DFT results

TaSbO4 (P21/c) by Meep, on r2SCAN with the gap of HSE06 → efficiency of a flat lens's zone at 365 nm 77 %